Rb2B12H12 (rubidium dodecahydro-closo-dodecaborate) in Fm-3, #202
functional: DFT (r2SCAN)
50 K vibrational entropy: 42 J/(mol K)
100 K vibrational entropy: 96 J/(mol K)
200 K vibrational entropy: 174 J/(mol K)
298 K vibrational entropy: 252 J/(mol K)
600 K vibrational entropy: 494 J/(mol K)
1000 K vibrational entropy: 744 J/(mol K)